| Compound | Space group | Case | Functional | Remark | Result |
|---|---|---|---|---|---|
| orthorhombic ThPr2S5 | No. 62 | - | HSE06 | 4f levels left out | calculated band gap Eg 2.2 eV |
| Th2N2S | P-3m1 | - | r²SCAN | - | Fröhlich coupling constant α for electrons 1.23; binding energy of the electron polaron 75 meV; electron polaron effective mass 0.88 m0; Fröhlich α (holes) 1.59; polaron binding energy Ep (holes) 97 meV; average LO phonon energy 61 meV |
| rhombohedral Ga4B6O15 | No. 146 | at a temperature of 300 K | r²SCAN | - | lattice heat conductivity 7.3 W/(m K); lattice thermal conductivity κ_pure of isotopically pure material 7.4 W/(m K); lattice thermal conductivity at a grain size of 100 nm 4.3 W/(m K); lattice component of thermal diffusivity 3.2 mm²/s; ρc_v 2.28 MJ/(m³ K); anharmonic phonon line width in % of frequency (heat-capacity-weighted average) 1.4 |
| tetragonal BiRhBaSb | No. 129 | - | r2SCAN+rVV10 | - | bandgap calculated with spin–orbit coupling (SOC) 0.00 eV |
| tetragonal Ru2WTa3 | No. 123 | - | r²SCAN | - | optical dielectric constant (real part, 633 nm) 9.9; imaginary relative permittivity (2nk) at 633 nm 36 |
| triclinic SbKr3F11 | No. 2 | - | r2SCAN+rVV10 | - | energy above the ground-state hull 0.0 meV/atom; cohesive energy 1.92 eV atom⁻¹; density ρ 3.96 g/cc; ΔEf with SOC -1.088 eV atom⁻¹ |
| Mg2TiNi2 | P-3m1 | - | r²SCAN | - | ΔEf -0.1 eV atom⁻¹ |
| MnTi4Se8 | C2/m | - | r²SCAN | metallic, and in good metals electrons carry most of the heat | Pugh's ratio B/G 1.38; speed of longitudinal sound waves 4.16 km s⁻¹; shear wave velocity 2.53 km s⁻¹; average elastic wave velocity vm 2.79 km s⁻¹; characteristic Debye temperature Θ 299 K; amorphous limit of the lattice thermal conductivity 0.66 W/(m K) |
| tetragonal Ir2LaSb2 | No. 129 | - | r²SCAN | - | Curie point temperature 148 K; MFA critical temperature Tc 256 K; Weiss temperature 256 K; total magnon bandwidth W_mag 554 meV |
| Sc4RuInGa2 | R-3m | - | r²SCAN | - | density of states within about 0.4 eV of the Fermi energy 0.405 states/eV per atom |
| tetragonal BiIn2Pd2 | No. 127 | - | r²SCAN | - | Pd 4d PDOS at EF (states/eV/Pd atom) 0.17; In 5s PDOS at EF (states/eV/In atom) 0.12; In 5p PDOS at EF (states/eV/In atom) 0.24; Bi 6s PDOS at EF (states/eV/Bi atom) 0.049; Bi 6p PDOS at EF (states/eV/Bi atom) 0.42 |
| A15 IrNb3 | - | - | LAK | - | magnetic moment 0.0 Bohr magnetons per atom |